Calculated properties

Compound & Space group & Method & Volume per atom [Å³ per atom] \\
\hline
MgZr2Pd3 & P4/mmm & HISS & 18 \\
tetragonal RbMg4SbBi2 & P4/mmm & DFT-PBEsol & 31 \\
In3Ga2N4As & I-4m2 & DFT-r2SCAN & 16 \\
orthorhombic IrRhHf2 & Cmcm & DFT-r2SCAN & 18 \\